DFT results

## MnK6Te4 [P6_3mc, no. 186]
r2SCAN+rVV10 and HSE06 results
high-frequency dielectric constant: 3.80
lattice contribution to the static dielectric constant: 2.86
index of refraction: 1.95
birefringence: 0.029
sub-bandgap reflectance: 0.104
electronic polarisability: 49.1 Å³ per formula unit

## RuCuO3 [P-1, no. 2]
r2SCAN results
average volume per atom: 11 Å3/atom

## Cu2AgLiBr4 [I-42m, no. 121]
r2SCAN+rVV10 results
shortest Cu–Br distance: 2.44 angstrom
shortest Li–Br distance: 2.49 angstrom
shortest Ag–Br distance: 2.67 angstrom

## W4V2C3N3 [P3m1, no. 156], at the lattice parameters of Nb2W4C3N3
r2SCAN results
K_0: 261 GPa

## HgAgS [C2/m, no. 12]
r2SCAN+rVV10 results
electron effective mass at 10° from [10−1]: 0.15 m0
electron m* (∥ b): 0.57 m0
electron effective mass at 5° from [101]: 0.99 m0

## Al3La2 [Cmce, no. 64]
r2SCAN results
ΔH_f: -0.5 eV atom⁻¹

## CoRu5 [P4/mmm, no. 123]
PET-OMat-S (machine-learned potential) results
highest Γ-point phonon frequency of the simulation cell: 235.4 cm^-1

## HP-Bi2O3
r2SCANh, of the electrons alone, at long wavelengths results
birefringence: 0.036
index of refraction: 2.444
experiment: Bi2O3 (monoclinic, P21/c): refractive index 2.45 (at 589 nm, only one index listed)

## YBi7Ti6O24 [P1]
r2SCAN results
average atomic basin volume of yttrium from Bader analysis: 12.0 Å³
average atomic basin volume of bismuth from Bader analysis: 17.8 Å³
average atomic basin volume of titanium from Bader analysis: 7.1 Å³
average atomic basin volume of oxygen from Bader analysis: 12.8 Å³

## Mg2Rh3Bi [P-3m1]
r2SCAN results
reflectivity at 450 nm: 49 %
reflectivity at 550 nm: 56 %
reflectivity at 633 nm: 54 %
reflectivity at 650 nm: 53 %

## melt-quenched amorphous (La2O3)0.55(Al2O3)0.25(Nb2O5)0.2
r2SCAN+rVV10 results
remark: a learned potential made the glass
mass density (ρ): 5.386 g/cm³
modulus of elasticity in tension: 88.668 GPa
average cation coordination number: 6.164
average bond length: 2.282 angstrom
formation energy relative to the pure elements: -3.472 eV atom⁻¹

## chalcopyrite ZnSnAs2 [I-42d]
rev-vdW-DF2 results
elastic stiffness constant C33: 84.1 GPa
elastic stiffness constant C44: 40.4 GPa
elastic stiffness constant C66: 40.6 GPa

## CsSbTe2 [R3m, no. 160]
TASK results
conduction-band effective mass: 0.20 m0

## Al2ZnGeN4 [I-42m, no. 121], neutral Al vacancy (V_Al), Al-rich conditions
r2SCAN results
ΔE_f without atomic relaxation: 10.20 eV
change in total magnetic moment: 3 Bohr magnetons

## FeMo2Nb3 [Cmmm, no. 65]
r2SCAN results
second-order elastic constant C11: 289 GPa
second-order elastic constant C12: 184 GPa
second-order elastic constant C13: 125 GPa
second-order elastic constant C22: 289 GPa
second-order elastic constant C23: 126 GPa
second-order elastic constant C33: 342 GPa

## Zn6La2Ge3 [P-62m, no. 189], dilute B substituting for Ge (B_Ge)
r2SCAN results
remark: with a chemical potential of -0.32 eV for the replaced atom
dissolution energy from the elemental solute: 0.97 eV

## Y3O4F [Cc, no. 9]
r2SCAN results
magnetic moment: 0.0 μB per atom

## Co3O6H2 [Pnma, no. 62]
r2SCAN+U results
largest atomic magnetic moment: 0.43 Bohr magnetons
magnetisation μ_0M: 0.00 T
energy of the lowest non-ferromagnetic order relative to the ferromagnetic state: -5 meV per magnetic atom

## TiPa8S17 [C2/m, no. 12]
r2SCAN results
V_zz(Ti): -5.52 ×10²¹ V/m²
(V_xx − V_yy)/V_zz at the Ti site: 0.08
absolute value of eQV_zz/h at the titanium nucleus: 33.0 MHz
highest ν_NQR(Ti): 7.06 MHz

## NpMnKTe3 [P2_1/m, no. 11]
r2SCAN+rVV10 results
valence-band separation E_v1 − E_v2 within the VBM spin channel: 0.17 eV

## FeLiI4 [P-42c, no. 112]
HSE06 results
maximum absolute site-projected moment within Fe spheres: 3.90 Bohr magnetons
maximum absolute site-projected moment within I spheres: 0.12 Bohr magnetons

## CuHgSe2O6 [P2_1/c, no. 14]
HSE06 results
calculated energy band gap: 3.9 eV

## Mn2MgNaO4 [P-1, no. 2]
HSE06 results
maximum absolute site-projected moment within Mn spheres: 4.24 Bohr magnetons

## HfScLiS4 [Imma, no. 74]
r2SCAN results
shortest Li–S distance: 2.41 angstrom
shortest Hf–S distance: 2.53 angstrom
shortest Sc–S distance: 2.58 angstrom

## Al2HfGe [I4/mmm, no. 139]
r2SCAN results
r2SCAN electron-phonon resistivity at 300 K in the lowest-resistivity direction: 16.16 μΩ-cm
ρ_max/ρ_min over crystal directions in r2SCAN: 1.46
phonon-limited resistivity at 77 K from the Ziman formula (r2SCAN): 3.20 μΩ-cm
r2SCAN phonon-limited TCR at 300 K: 0.366 % per K
Drude transport lifetime τ_tr at T = 300 K: 9.4 fs
r2SCAN plasma frequency: 5.05 eV

## Zn6HfY2 [P6/mmm, no. 191]
r2SCAN results
net spin magnetic moment including spin–orbit interaction: 0.24 μB per formula unit

## Al2MnHf6 [P-62m, no. 189]
r2SCAN results
average volume per atom: 20 Å3/atom

## Pb3NiTb5 [P6_3/mcm, no. 193]
r2SCAN results
bulk modulus: 62 GPa

## Ni9Ti2Zr [R-3m, no. 166], holes
r2SCAN with spin–orbit coupling results
remark: The undoped crystal's own electrons and holes change the coefficient by 10 μV/K or more up to 10²¹ per cm³ at 300 K, up to 10²¹ at 600 K and up to 10²¹ at 900 K, and the second set's often at heavier doping and lower temperature too. Those values, of which some even have their sign reversed, hang on the overlap, and on giving electrons and holes the same relaxation time. HSE06 gives these bands no gap
thermoelectric power (TEP) at 300 K with doping of 1e+18 per cubic centimetre: -15 μV/K
thermoelectric power (TEP) at 300 K with doping of 1e+19 per cubic centimetre: -15 μV/K
thermoelectric power (TEP) at 300 K with doping of 1e+20 per cubic centimetre: -14 μV/K
thermoelectric power (TEP) at 300 K with doping of 1e+21 per cubic centimetre: 5 μV/K

## α-Bi2Mg3
r2SCAN+rVV10 results
avg. Bader charge (Mg): 1.53 e
avg. Bader charge (Bi): -2.30 e

## C4H7LiO2 [P21/c]
r2SCAN+rVV10 results
conduction-band effective mass: 3.40 m0

## perovskite LuGaO3 [Pnma]
r2SCAN results
m_e* (DOS): 0.40 m0
conduction band effective density of states N_c at 300 K: 6.3e+18 cm^-3
energy difference between the first and second conduction bands: 2.15 eV
hole mass: 7.4 m0
DOS effective mass m*_DOS (holes): 11 m0
effective DOS N_v (T = 300 K): 9.8e+20 cm^-3